First-principles data

## BiZnAlSe4 in P4/nnc
HSE06 results
calculated smallest direct gap: 1.13 eV

## KUS3 in Pm-3m
r2SCAN+rVV10 results
average partial charge on potassium by Bader partitioning: 0.87 e
average partial charge on uranium by Bader partitioning: 2.17 e
average partial charge on sulfur by Bader partitioning: -1.01 e

## In5Sn2 in C2/m, neutral Sn vacancy, 28-atom cell
optB88-vdW results
density of states within about 0.4 eV of the Fermi energy: 0.473 states/eV per atom

## Zn3P2(101) (P42/nmc) with a Zr5Si3(0001) (P63/mcm) overlayer
r2SCAN+rVV10 results
minimum distance across the interface d_min: 2.43 Å
interface dipole barrier: -0.784 eV

## BeTl2GeTe4 in Fmm2
PET-MAD-S 1.6 (machine-learned potential) results
highest phonon frequency at q = 0 for the cell used in the calculation: 419.6 cm-1
E − E(I-42m order, 100% unlike pairs): 17.12 meV atom⁻¹

## Ag2GaAlS4 in I-4, Si on Ga's site
DD-RSH-CAM results
remark: further charges may be stable
transition level (-/+) above E_v: 3.20 eV
transition level (-/+) below E_c: 0.13 eV

## CoO2 (cobalt(IV) oxide) in Pnma
r2SCAN+U results
a-axis hole effective mass: 1.3 m_e
m_h* along b: 2.2 m_e
m_h* along c: 4.5 m_e

## Ag2SbBS4 in Pmn21
r2SCAN results
S 3p electron count per atom (filled states): 4.6
centre of gravity of the occupied S 3p states with respect to the top of the valence band: -3.31 eV

## GeSc2Se4 in R3m
rVV10 results
lowest optical phonon frequency at Γ (imaginary shown as negative): 29.58 cm-1

## amorphous Si30.7B9.2O30.1N30.1
r2SCAN+rVV10 results
remark: a learned potential made the glass
harmonic c_V at 500 K: 1.01 J/g·K
harmonic c_V at 600 K: 1.09 J/g·K

## GaP (gallium monophosphide), migration of the oxygen interstitial, net charge 0
r2SCAN results
3D migration barrier: 2.33 eV

## tetradymite-type Bi2Te2Se in R-3m, +5.4% shear strain between [11-20] and [1-100]
r2SCAN+D4 results
energy relative to the unstrained structure: 8.282 meV atom⁻¹
shear stress σ_s: 1.473 GPa

## CaSiF6 (calcium fluosilicate) in Fm-3m
r2SCAN results
elastic constant C11: 181 GPa
elastic constant C12: 14.4 GPa
elastic constant C44: 11.6 GPa

## Mg2TiIr2 in I4/mmm, partner: Mg(0001)
r2SCAN results
W_adh with Mg(0001) (DFT, r²SCAN): 0.87 J/m2
wetting ratio W_ad/2γ with Mg(0001) (r²SCAN): 0.71
specific interfacial energy in contact with magnesium (0001) using the r2SCAN functional: 0.39 J/m2

## AuCu3 in Pmmm, neutral missing gold atom, 32-atom cell
vdW-DF2 results
density of states within about 0.4 eV of the Fermi energy: 0.291 states/eV per atom

## YRhGa5 in P4/mmm
r2SCAN results
free-carrier plasma energy without interband screening: 5.23 eV
smallest principal Drude plasma energy ħω_p: 4.48 eV
lowest volume plasmon energy E_p: 14.40 eV
solar absorptance at zero transmittance: 39 %
light transmittance τ_v of a 10 nm layer: 19 %
bandwidth of hyperbolic dispersion: 0.00 eV

## BaMgO2 in P4/nmm, chlorine-for-oxygen substitution, site 2c at 0.25 0.25 0.66
HSE06 results
donor level (0/+) above E_v: 4.17 eV
donor level (0/+) below E_c: 0.02 eV

## CsSnSbSe3 in P21/m
r2SCAN+rVV10 results
minimum Sn–Se interatomic distance: 2.67 Å
minimum Sb–Se interatomic distance: 2.70 Å
minimum Cs–Se interatomic distance: 3.61 Å

## GaSe(0001) (P-6m2)/ZnSiAs2(110) (I-42d) heterojunction
r2SCAN+rVV10 with HSE06 band edges results
VBM of GaSe relative to ZnSiAs2: -0.11 eV
CBM of GaSe relative to ZnSiAs2: -0.02 eV

## Ba2SrAl2As4 in C2/m, at 300 K
r2SCAN+rVV10 results
median phonon group velocity (heat-carrying modes, κ_max direction): 1.4 km/s
median heat-carrier lifetime in the most thermally conductive direction: 9.5 ps

## LuMn2O5 in Pbam
r2SCAN+U and HSE06 results
static relative permittivity: 13.8

## SrTiTeO6 in P312
r2SCAN results
shear modulus G: 47.3 GPa
Young's modulus: 123 GPa
Poisson's ratio ν: 0.30
density: 4.76 g cm⁻³
bulk modulus B: 92.8 GPa
elastic anisotropy index Aᵁ: 1.3

## Cs2Th(NO3)6 in P21/c
r2SCAN results
E_hull: 0.0 meV atom⁻¹
E_coh: 4.27 eV/atom
density: 3.58 g cm⁻³
formation energy E_f calculated with spin–orbit coupling (SOC): -1.041 eV/atom
measured: Cs2Th(NO3)6 (phase not stated): density 3.642 g/cm³

## K3InSb2 in Ibam
r2SCAN+rVV10 results
calculated E_g: 1.16 eV